At the r2SCAN with HSE06 band edges level, an oxygen vacancy in Na<sub>14</sub>Cd<sub>2</sub>O<sub>9</sub> (P-3) (at (0, 0, 0), Wyckoff 1a) (remark: further charges may be stable) shows a (2+/+) defect level above the top of the valence band of 1.50 eV, a (2+/+) defect level below the bottom of the conduction band of 1.39 eV, a (+/0) defect level above the top of the valence band of 2.50 eV and a donor ionization energy (+/0) of 0.38 eV.
At the r2SCAN level, the CaPtGe(201) surface (Pnma) shows a specific surface energy of 1.02 J/m2.
According to r2SCAN, NaPdPb (Fmmm) has a Pd 4d partial density of states at the Fermi level per eV per Pd atom of 0.30, a Pb 6s partial density of states at the Fermi level per eV per Pb atom of 0.054 and a Pb 6p partial density of states at the Fermi level per eV per Pb atom of 0.68.
At the mBEEF level, a neutral magnesium vacancy in MgPtSn (F-43m) (cell size N<sub>atoms</sub> = 24) shows a density of electronic states g(E) within roughly 0.4 eV on either side of the Fermi level of 0.450 states/eV per atom.
According to r2SCAN+U, CsCeP<sub>4</sub>O<sub>12</sub> (P2<sub>1</sub>) has a heat of formation of -2.76 eV per atom.
According to r2SCAN shifted to the HSE06 gap, Na<sub>2</sub>BiCuF<sub>8</sub> (P-1) has a n(589 nm) at 31° from the b axis of 1.49, a n (λ = 589 nm, E at 37° to a) of 1.56 and a principal refractive index at 589 nm (axis inclined 45° to c) of 1.71.
At the Boltzmann equation in r2SCAN level, Pt<sub>2</sub>TiO<sub>6</sub> (P-31m) shows a Wigner coherence term as a fraction of the total lattice thermal conductivity at 300 K (r2SCAN, Boltzmann transport) of 1.48 %, a κ<sub>L</sub>,max/κ<sub>L</sub>,min at 300 K (r2SCAN, BTE) of 1.54, a lattice thermal conductivity along the least conductive direction at 300 K (BTE, r2SCAN) of 21.47 W m⁻¹ K⁻¹, an average phonon broadening relative to mode frequency at 300 K from the BTE with the r2SCAN functional of 0.86 % and a Tr(κ<sub>L</sub>)/3 at 300 K from DFT (r2SCAN) and the Boltzmann transport equation of 29.22 W m⁻¹ K⁻¹.
According to r2SCAN+U, YMnGaO<sub>5</sub> (Pbam) has an electric field gradient V<sub>zz</sub> at Y of 4.39 ×10²¹ V/m², an Y quadrupolar asymmetry parameter η<sub>Q</sub> of 0.96, an electric field gradient V<sub>zz</sub> at Mn of -2.25 ×10²¹ V/m², a Mn quadrupolar asymmetry parameter η<sub>Q</sub> of 0.81, a magnitude of C<sub>Q</sub>(Mn) of 18.0 MHz and a highest nuclear quadrupole resonance frequency of manganese of 4.90 MHz.
At the r2SCAN level, Na<sub>3</sub>NiCr<sub>2</sub>S<sub>6</sub> (C2/m) shows a separation of the two highest valence bands in the VBM spin channel of 0.22 eV.
Experiment gives Cs3Bi2I6Cl3 (P-3m1) an optical gap of 2.07 eV and a band gap of 2.07 eV. According to r2SCAN+rVV10, Cs<sub>3</sub>Bi<sub>2</sub>I<sub>6</sub>Cl<sub>3</sub> (P-3m1) has a theoretical smallest valence-to-conduction band separation at the same k-point of 2.29 eV and a theoretical band-gap energy (incl. SOC) of 1.56 eV.
At the r2SCAN level, Mg<sub>5</sub>In (Cmmm) shows an elastic tensor component C<sub>11</sub> of 70.3 GPa, an elastic tensor component C<sub>12</sub> of 34.5 GPa, an elastic tensor component C<sub>13</sub> of 24.7 GPa, an elastic tensor component C<sub>22</sub> of 63.2 GPa, an elastic tensor component C<sub>23</sub> of 29.6 GPa and an elastic tensor component C<sub>33</sub> of 73.4 GPa.
At the PBEsol level, CoPt (Pmma) shows a current-weighted electron mean free path at 300 K of 28 nm and a current polarization (j<sub>maj</sub> − j<sub>min</sub>)/(j<sub>maj</sub> + j<sub>min</sub>) of 71 %.
According to r2SCAN, SrNb<sub>2</sub>As<sub>2</sub> (I4/mmm) has a color coordinate L* of 72, a CIELAB a* (+ red, − green) of 2, a color parameter b* of -2 and a chroma C* of 3.
According to r2SCAN, cubic Rb2KRhH6 (Fm-3m) has a hull distance of 0.0 meV atom⁻¹, a cohesive energy (E<sub>coh</sub>) of 2.59 eV per atom and a volumetric mass density of 3.39 g cm⁻³.
At the r2SCAN level, Au<sub>6</sub>Ga<sub>2</sub>Al (P-62m) shows an average Au Bader charge of -0.58 e, an average Ga Bader charge of 0.72 e and an average Al Bader charge of 2.02 e.
At the r2SCAN shifted to the HSE06 gap level, CaAc2H8 (Immm) shows a theoretical absorption onset energy minus bandgap of 1.08 eV, an optical absorption edge at 10 μm⁻¹ (direct transitions only) of 3.76 eV, a linear absorption coefficient (direct transitions, 589 nm) of 0.00 per μm and an ideal solar cell efficiency for a 0.5 μm thick absorber with direct absorption only of 0.9 %.
At the r2SCAN level, Ba<sub>2</sub>MgAg<sub>7</sub> (P-4m2) shows an atomic volume of 25.2 Å3/atom.
At the PET-OMat-S+D3(BJ) (machine-learned potential) level, HfSn<sub>4</sub>S<sub>6</sub>Se<sub>4</sub> (P3m1) (-1.5% (0001) biaxial strain) shows a lowest Γ-point phonon frequency excluding acoustic modes (imaginary reported as negative) of 13.86 cm⁻¹.
According to r2SCAN+rVV10, B2 yttrium antimonide has an intermediate-to-maximum principal plasma frequency ratio of 1, a flat-surface solar absorptance of 50 % and a visible light transmittance of a film 10 nm thick of 36 %.
According to r2SCAN, KRuIrO<sub>6</sub> (P312) has a m<sub>e</sub>* of 8.60 m0.
At the r2SCAN level, SrLaTa<sub>2</sub>O<sub>3</sub>N<sub>3</sub> (P1) shows an α<sub>e</sub> of 1.66, an E<sub>b</sub> (electron polaron) of 115 meV, a conduction-band polaron mass of 0.93 m0, a hole Fröhlich coupling constant of 2.72, a hole polaron binding energy of 193 meV and an effective mass of the hole polaron of 3.3 m0.
According to r2SCAN+rVV10, EuAu3(CN)6·3H2O (P63/mcm) has an electron occupation of the 2p subshell per carbon atom of 2.6, an occupied C 2p band center relative to the Fermi level of -4.28 eV, an electron occupation of the 2p subshell per oxygen atom of 5.0, an occupied O 2p band center relative to the Fermi level of -5.00 eV, an electron occupation of the 2p subshell per nitrogen atom of 3.6 and an occupied N 2p band center relative to the Fermi level of -3.78 eV.
According to r2SCAN, Sr<sub>2</sub>ScPt<sub>3</sub>As<sub>4</sub> (P-4m2) has an interband ε<sub>2</sub> at 3 eV of 12 and an interband ε<sub>2</sub> at 5 eV of 7.3.
According to r2SCAN+rVV10, the Re<sub>3</sub>Si<sub>4</sub>Te<sub>3</sub>(110) surface (Im-3m) has a specific surface energy of 1.12 J/m2.